Crystal & Space group & Case & Method & Result \\
\hline
Sn2PtCa & Cmcm & - & DFT (r2SCAN) & ε′(633 nm) 3.6; absorptive part ε2 of the complex permittivity for 633 nm light 19 \\
BiBaSbO6 & P-31c & missing antimony atom (v(Sb)), atomic chemical potentials pinned by the products of host decomposition & r²SCAN with HSE06 band edges & ΔEf(q = +3) with the Fermi energy at the VBM -0.49 eV; ΔEf(q = +2) with the Fermi energy at the VBM 0.32 eV; ΔEf(q = +1) with the Fermi energy at the VBM 1.73 eV; ΔEf(q = 0) with the Fermi energy at the VBM 4.01 eV; ΔEf(q = -2) with the Fermi energy at the VBM 10.09 eV; ΔEf(q = -4) with the Fermi energy at the VBM 16.97 eV \\